Within DFT-r2SCAN, BaPdPtGa in R3m is found to have a bandwidth of hyperbolic dispersion of 0.00 eV and a ⟨ε2^inter⟩ (800–2500 nm) of 33.
C3H11Br3InNSi in P21/c was studied in r2SCAN+rVV10 shifted to the HSE06 gap, where its refractive index for 589 nm light polarised at an angle of 35° to the a-axis equals 1.70, its refractive index at 589 nm at 51° to the c axis equals 1.74 and its refractive index at 589 nm for light polarized along b equals 1.75.